Computed values

r²SCAN predicts that Nb2NiIr in P4/mmm has an elastic constant (C11) of 284 GPa, an elastic constant (C12) of 230 GPa, an elastic constant (C13) of 181 GPa, an elastic constant (C33) of 399 GPa, an elastic constant (C44) of 123 GPa and an elastic constant (C66) of 111 GPa. r²SCAN+rVV10 predicts that BaAg2Se2 in P-3m1 has a calculated band gap of 1.1 eV. r²SCAN+D3(BJ) gives InBi4Se7 in P-3m1 (-1% biaxial strain in the (0001) plane) a calculated band gap of 0.0 eV. r²SCAN gives Ti3CrCo2 in Cmmm a bulk modulus of 133 GPa. r²SCAN+U gives Li4CrMoO6 in C2 a distance to the next valence band of its spin of 0.35 eV. GGA-PBEsol gives Sc3NiGa2Al3 in P-62m an elastic constant C33 of 177.6 GPa, an elastic constant C44 of 102.7 GPa, a Poisson's ratio (Hill average) of 0.197, a longitudinal speed of sound in a polycrystal of 6.774 km/s, a transverse speed of sound in a polycrystal of 4.162 km/s and an elastic Debye temperature of 534.9 K. r²SCAN + spin-orbit coupling gives Li4PdSnO6 in C2 a valence spin splitting of 18 meV and a conduction spin splitting of 0.00 meV. r²SCAN+rVV10 gives KTl2Cl4 in C2/m an electrons per atom (filled shells, K 3p) of 6.0, a band centre from the valence band top (filled shells, K 3p) of -11.92 eV, an electrons per atom (filled shells, Tl 6s) of 1.7, a band centre from the valence band top (filled shells, Tl 6s) of -3.69 eV, an electrons per atom (filled shells, Tl 6p) of 0.9 and an electrons per atom (filled shells, Cl 3p) of 5.5. r²SCAN+rVV10 gives RbSe3S in P-1 a quadrupole coupling size (S) of 32.7 MHz and a highest NQR line (S) of 18.0 MHz. HSE predicts that TaMo3 in Fm-3m has an energy of formation of -0.1 eV/atom. r²SCAN+rVV10 predicts that KYCl4 in P2/c has an electron density of states mass of 5.1 m_e, an effective density of conduction states at 300 K of 2.9e+20 per cm³, a distance to the next conduction band of 0.07 eV, a hole mass of 3.5 m_e, a hole density of states mass of 3.2 m_e and an effective density of valence states at 300 K of 1.5e+20 per cm³. r²SCAN gives NiCu5Zn6 in Immm a plasma frequency of 7.91 eV, a rms Fermi velocity of 10.3 ×10⁵ m/s, a resistivity times mean free path of 8.33 ×10⁻¹⁶ Ω m², a lowest plasma frequency of 7.41 eV, a highest plasma frequency of 8.19 eV and a resistivity times mean free path along best axis of 7.78 ×10⁻¹⁶ Ω m². GGA-PBEsol predicts that a (110)-oriented surface of Fe4Co3Pd in I41/amd (slab thickness = 4.1 Å) has a density of states within about 0.2 eV of the Fermi level of 0.771 states/eV per atom, a spin polarisation near the Fermi level of -58.17 % and a largest spin moment on one atom of 2.966 μB. DFT-LDA gives rhombohedral ZnIn2S4 in R3m a calculated band gap of 0.5 eV. In experiments on it, the band gap is 2.86 eV (300 K, direct, allowed, optical). r²SCAN gives TlGaF4 in C2/c a mean Bader charge (Tl) of 0.89 e, a mean Bader charge (Ga) of 2.21 e and a mean Bader charge (F) of -0.78 e. r²SCAN + spin-orbit coupling gives Ba2Ag2TeSF2 in P4mm a undoped Seebeck coefficient (a, 900 K) of -208 μV/K and a undoped Seebeck coefficient (c, 900 K) of -1031 μV/K.